DFT results

Formula, Symmetry, Case, Method, Remark, Result
Ca4Zn3Si, Pmm2, -, r2SCAN meta-GGA, -, compression modulus 39 GPa
AgAtCl2, "C2/m, monoclinic", -, r²SCAN+rVV10, -, "DOS effective mass md* of the conduction band 0.80 m_0; CB effective density of states at 300 K 1.8e+19 per cm³; spacing of the two lowest CBs 3.11 eV; effective hole mass 0.86 m_0; m*_DOS,h 1.6 m_0; effective valence band density of states (300 K) 5.1e+19 per cm³"
YbOsF6, "Fm-3m, cubic", -, r2SCAN meta-GGA, -, ΔEf -2.78 eV atom⁻¹
Tl2SeBr2Cl4, I4/mmm, -, r²SCAN+rVV10, -, electric field gradient (EFG) Vzz at thallium nuclei 3.08 ×10²¹ V/m²; Tl-site field-gradient asymmetry parameter 0.00; electric field gradient (EFG) Vzz at selenium nuclei -7.30 ×10²¹ V/m²; Se-site field-gradient asymmetry parameter 0.00; electric field gradient (EFG) Vzz at bromine nuclei 42.5 ×10²¹ V/m²; Br-site field-gradient asymmetry parameter 0.00
Y2Pd5Pt, "Pbam, orthorhombic", -, r2SCAN meta-GGA, -, interband imaginary permittivity ε″ at 0.5 eV 6.4; interband imaginary permittivity ε″ at 0.75 eV 3.0; interband imaginary permittivity ε″ at 1 eV 2.2; interband imaginary permittivity ε″ at 1.25 eV 12; interband imaginary permittivity ε″ at 1.5 eV 11; interband imaginary permittivity ε″ at 2 eV 15
LaYMgO4, "P212121, orthorhombic", -, r2SCAN meta-GGA, -, ΔEf -3.46 eV atom⁻¹
Nb5Ni, "Cmmm, orthorhombic", biaxially strained by -1% in the (001) plane, MACE-MPA-0 (machine-learned potential), -, minimum optical phonon frequency ω_min at the Γ point (imaginary modes negative) 94.28 cm⁻¹
KBi2CuS4, Cmc21, -, r2SCAN meta-GGA, signs depend on the cell's orientation, lattice contribution to the linear electro-optic coefficient r33 33.6 pm/V; lattice contribution to the linear electro-optic coefficient r23 7.39 pm/V; lattice contribution to the linear electro-optic coefficient r51 5.35 pm/V; lattice contribution to the linear electro-optic coefficient r42 1.57 pm/V; lattice contribution to the linear electro-optic coefficient r13 -1.14 pm/V
CuGaCr4S8, F-43m, -, r²SCAN and HSE06, -, highest LO frequency of the IR-active modes 396 cm⁻¹
Sr3Pt2Ga9, Immm, -, r2SCAN meta-GGA, -, 400–700 nm absorption cross section per volume of a sphere in water in the small-particle limit 16 μm²/μm³; 700–1350 nm absorption cross section per volume of a sphere in water in the small-particle limit 4.8 μm²/μm³
Sr3Ag2Sc2O5S2, "I4/mmm, tetragonal", electrons, HSE06+SOC, -, "S (900 K, doping 1e+18 cm⁻³) -552 μV/K; S (900 K, doping 1e+19 cm⁻³) -354 μV/K; S (900 K, doping 1e+20 cm⁻³) -167 μV/K"
C12H4Cl4S4, "P21/c, monoclinic", -, DFT-LDA, -, calculated minimum direct band gap 1.971 eV